Computed values

When H3Mg2NO6 (P2_1) is calculated with r2SCAN+rVV10, the magnetic moment is 0.00 μB per formula unit.
We ran WC on CoMg2 (P-3m1) (remark: another spin order may be lower) and found that its net magnetic moment is 1.21 μB/formula unit.
When FeNaO3Rb (Cmcm) is calculated with r2SCAN+U, the net magnetic moment is 0.00 μB per formula unit.
We ran r2SCAN meta-GGA on HfNi2P2 (P-3m1) and found that its magnetic moment is 0.00 μB per formula unit.
When BiIrTi (F-43m) is calculated with r2SCAN+D4, the net moment per formula unit is 0.00 μB.
When TiCr2 (I4/mmm) is calculated with r2SCAN meta-GGA, the total magnetic moment is 0.00 μB/formula unit.
We ran r2SCAN meta-GGA on Ag6AlMg (P4/mmm) and found that its total spin moment is 0.00 μB/formula unit.
We ran r2SCAN meta-GGA on Au3Cr (I4/mmm) and found that its total magnetic moment is 0.00 μB per formula unit.
When Fe2Co2PtAu3 (P4mm) is calculated with DFT (PBEsol) (remark: another spin order may be lower), the total spin moment is 9.8 μB/formula unit.
We ran r2SCAN meta-GGA on BGe3V5 (P6_3/mcm) and found that its net magnetic moment is 0.00 μB per formula unit.
When ScCN2H(CN2) (Cm) is calculated with r2SCAN meta-GGA, the total magnetic moment is 0.00 μB per formula unit.
We ran r2SCAN+rVV10 on GeO7Ta2 (Ibam) and found that its magnetic moment per formula unit is 0.00 μB.
We ran r2SCAN meta-GGA on discandium trisulfide (R-3c) and found that its total magnetic moment is 0.00 μB per formula unit.
We ran r2SCAN meta-GGA on FeGe4La2 (Amm2) and found that its total magnetic moment per formula unit is 0.00 μB.
When Cu2HgGeTe2Se2 (C2) is calculated with HSE06 hybrid DFT, the magnetic moment per formula unit is 0.00 μB.
When AgFe2Ga3 (P4/mmm) is calculated with HSE03 (remark: doubtful: it relaxed to a cell whose proportions differ from the given one's by over 8%; another spin order may be lower), the net magnetic moment per f.u. is 5.03 μ_B.
When Os3Pu5 (I4/mcm) is calculated with r2SCAN meta-GGA, the total magnetic moment is 25.30 μB per formula unit.
When Al24Ca15O52Zn (R3m) is calculated with r2SCAN meta-GGA, the total magnetic moment is 0.00 μB/formula unit.
We ran r2SCAN meta-GGA on AlC2Lu2Ta (P6_3/mmc) and found that its total magnetic moment is 0.00 μB/formula unit.
We ran DFT (PBEsol) on diiron triselenide (R-3) (remark: another spin order may be lower) and found that its magnetic moment per formula unit is 1.91 μB.
We ran r2SCAN+rVV10 on Bi4HgSe7 (P-3m1) and found that its total spin moment is 0.00 μB/formula unit.
We ran r2SCAN meta-GGA on Al4Be4C2S3Se3 (Pmm2) and found that its total magnetic moment is 0.00 μB per formula unit.
When BaF6Pb2 (I4/mmm) is calculated with PBE0, the net moment is 0.00 μB/formula unit.
We ran HSE06 hybrid DFT on NaSrTaO4 (P4/nmm) and found that its total magnetic moment is 0.00 μB per formula unit.